Computed values

MACE-MPA-0 (machine-learned potential) predicts that Mg2LaCu in F-43m, #216 has a V/N of 23.2 A^3/atom.